Simulation summary

When a sheet of Cl2 N2 Sn1 Zr1 (C2/m) (1-layer slab) is calculated with PBE+D3(BJ), the cleaving energy is 0.26 J/m2.

When Th2O2NF (R-3m) (temperature: 300) is calculated with GGA-PBEsol, the largest eigenvalue of the κl tensor at 300 K (Peierls–Boltzmann equation, DFT-PBEsol) is 10.91 W m⁻¹ K⁻¹, the PBEsol Boltzmann-transport lattice thermal conductivity κl along the lowest-κ direction at 300 K is 4.86 W m⁻¹ K⁻¹, the max/min anisotropy ratio of κ_lat at 300 K from Boltzmann transport calculations using the PBEsol functional is 2.24, the directionally averaged isotopically pure lattice thermal conductivity κ_lat at 300 K from the Boltzmann transport equation with the PBEsol functional is 8.90 W m⁻¹ K⁻¹, the mean relative phonon linewidth at 300 K (BTE, PBEsol) is 1.7 % and the ratio of off-diagonal to total phonon thermal conductivity at 300 K in a PBEsol BTE calculation is 4 %.

We ran HSE06 on B5PS4 (P3m1) and found that its volume is 14.8 Å^3/atom.

We ran r²SCAN on Ba2GaSi3 (P3m1) and found that its calculated bandgap is 0.00 eV.

We ran r²SCAN on K1 O3 Ru1 (Fd3̄m) and found that its largest atom-resolved magnetic moment is 1.37 μ_B, its spontaneous magnetization is 0.00 T and its lowest energy among non-FM spin configurations, referenced to FM is -132 meV per magnetic atom.

When Li8 O6 Zr1 (R3̄) is calculated with r²SCAN, the electron band mass is 3.14 m_0.

When LiBiI4 (P2/c) is calculated with r²SCAN+rVV10, the volume is 37.3 Å^3/atom.

We ran r²SCAN+U on perovskite YTiO₃ and found that its density is 5.28 g/cm^3 and its E_hull (compound itself excluded from the hull) is -42 meV atom⁻¹.

We ran r²SCAN+rVV10, averaged at 300 K on Ac2 O2 Te1 (Amm2) and found that its mean hole effective mass mh* is 0.69 m_0.

We ran r²SCAN+rVV10 on Ba2 Bi1 I1 O3 (R3̄) and found that its E_f is -2.19 eV/atom.

When Ta (Im-3m) (-1% biaxial strain in the (001) plane) is calculated with spline MEAM (force field), the E(ε) − E(0) is 2.745 meV atom⁻¹ and the mean biaxial stress (tension positive) is -2.436 GPa.

When Sn1 Sr4 Te5 (Imm2) is calculated with a fit to the RPA's screening (on r²SCAN's bands), the inverse range of the dielectric screening is 1.13 Å⁻¹.